DFT results

[HSE] Ta₃Pt₄ (space group I4/mmm): volume of the conventional unit cell (Z = 2) = 229.3 Å³
[r2SCAN+rVV10] ordered PbS₀.₅Se₀.₅ (space group P4mm): unit cell volume = 111.0 Å³, number of atoms in the cell = 4
[AM05] La₂YTi (space group Pmmm): unit cell volume (Z = 1) = 114.5 Å³
[HSE] K₆H₄ClF (space group C2/m): unit cell volume (Z = 2) = 573.7 Å³
[PET-OMAD-S+D3(BJ) (machine-learned potential)] Zr₂N₂Se (space group P6₃/mmc): volume of the unit cell (Z = 2) = 145.7 Å³
[GGA-PBEsol] LaMn7O12 (space group Im-3): conventional cell volume (Z = 2) = 405.7 Å³
[SevenNet-l3i5 (machine-learned potential)] zincblende zinc(II) selenide (space group F4̄3m): cell volume V (Z = 4) = 189.1 Å³, volume per atom = 23.64 Å³
[r²SCAN] IrP₂ (iridium diphosphide) (space group P2₁/c): cell volume V = 183.4 Å³, number of atoms in the cell = 12
[LDA] Li₂CrO₃ (space group C2/m) (remark: not the ground state): cell volume V = 187.1 Å³, number of formula units Z = 4, volume per atom = 7.797 Å³
[r2SCAN+U] Mn₂TeO₆ (space group Pbcm): unit-cell volume (Z = 8) = 778.3 Å³
[GGA-PBEsol] Hf₃SnO₈ (space group Pmm2): unit cell volume (12 atoms) = 133.4 Å³
[LAK] ScNbO₄ (scandium orthoniobate) (space group P4̄m2): unit cell volume = 66.16 Å³, number of atoms in the cell = 6
[PET-OMAD-S (machine-learned potential)] Al₃As₂Sb (space group I4̄m2): unit cell volume = 298.3 Å³, number of atoms in the cell = 12
[HSE] K₂Hf₃O₆(O₂) (space group C2/m): cell volume = 881.4 Å³, number of atoms in the cell = 52
[r2SCAN+rVV10] C₁₀H₁₄O₂ (space group P2₁): unit cell volume (52 atoms) = 437.3 Å³, volume per atom = 8.410 Å³
[HSE] Rb₂CdGeSe₄ (space group C2): unit-cell volume = 1607 Å³, number of atoms in the cell = 48
[PET-MAD-S 1.6 (machine-learned potential)] MgRhZn (space group P6̄2m): cell volume = 143.0 Å³, number of atoms in the cell = 9, volume per atom = 15.89 Å³
[r²SCAN] TaW₂ (space group P6₃/mmc): cell volume V = 207.5 Å³, number of atoms in the cell = 12
[PET-OMat-S (machine-learned potential)] TaNiCu (space group P6̄m2): conventional cell volume = 40.23 Å³, number of atoms in the cell = 3, volume per atom = 13.41 Å³
[GFN1-xTB (tight binding)] In₂Ga₃AlN₆ (space group Cm): conventional cell volume = 339.6 Å³, number of atoms in the cell = 24
[r²SCAN] BaHf₆N₉ (space group P2/m): unit cell volume = 227.5 Å³, number of atoms in the cell = 16
[GGA-PBE] CaGe₂ (calcium digermanide) (space group P3̄m1): conventional cell volume (3 atoms) = 70.80 Å³
[r²SCAN] Pt₂CuGa (space group I4/mmm): unit cell volume (Z = 2) = 111.4 Å³
[r²SCAN] defect chalcopyrite cadmium aluminum selenide (space group I4̄): unit cell volume (14 atoms) = 364.9 Å³